Simulation summary

| Crystal | Symmetry | Case | Method | Remark | Result |
|---|---|---|---|---|---|
| Bi2Te5 | C2/m, no. 12 | - | LDA | - | highest phonon frequency at q = 0 for the cell used in the calculation 148.6 cm⁻¹ |
| Sr2ZnSbBi | Cmc21, no. 36 | - | PBEsol | doubtful: a reported test of magnetic order or of stability may not show what is said of it | highest phonon frequency at q = 0 for the cell used in the calculation 161.8 cm⁻¹ |
| NiO | Fm-3m | - | LDA | not the ground state; doubtful | highest phonon frequency at q = 0 for the cell used in the calculation 454.3 cm⁻¹ |
| iron tetrafluoride | Cmmm, no. 65 | +0.75% uniaxial strain along [100] | rVV10 | not the ground state | highest phonon frequency at q = 0 for the cell used in the calculation 749.0 cm⁻¹; largest single-site spin moment (m_max) 3.012 μ_B; E_strain 0.054 meV atom⁻¹; stress along the uniaxial loading direction (positive for tension) -0.046 GPa |
| MgGe3O4 | I4mm | - | rVV10 | - | highest phonon frequency at q = 0 for the cell used in the calculation 590.7 cm⁻¹ |
| MgSiSe3 | R-3, no. 148 | - | r2SCAN | - | highest phonon frequency at q = 0 for the cell used in the calculation 393.0 cm⁻¹ |